Computed values

Calculations on p-type transport in RbSmSe2 [R-3m, No. 166] with r²SCAN with spin–orbit coupling yield a Seebeck coefficient at 600 K (doping 1e+18 per cm³) of 564 μV/K, a Seebeck coefficient at 600 K (doping 1e+19 per cm³) of 368 μV/K, a Seebeck coefficient at 600 K (doping 1e+20 per cm³) of 190 μV/K and a Seebeck coefficient at 600 K (doping 1e+21 per cm³) of 76 μV/K.
With r²SCAN with spin–orbit coupling, we obtain for p-type transport in SrS2O7 (strontium disulfate) [P-1, No. 2] (remark: The holes are so heavy that they may hop rather than move in bands, which the calculation assumes) a Seebeck coefficient at 600 K (doping 1e+18 per cm³) of 831 μV/K, a Seebeck coefficient at 600 K (doping 1e+19 per cm³) of 632 μV/K, a Seebeck coefficient at 600 K (doping 1e+20 per cm³) of 434 μV/K and a Seebeck coefficient at 600 K (doping 1e+21 per cm³) of 234 μV/K.